First-principles data

Ca2PdN2 [I4/mmm] | DFT-r2SCAN | cell volume (10 atoms) 158.1 Å³ | volume per atom 15.81 Å³
Ir4In3Sn3 [P2/m] | rMS-RPBEl | conventional cell volume 194.4 Å³ | number of formula units Z 1